Simulation summary

r2SCAN, against HSE06's band edges gives lithium substituting for magnesium in MgZnSeS (space group No. 156) a depth of the defect's deepest level from the nearer band edge of 0.49 eV and an acceptor ionization energy of 0.49 eV.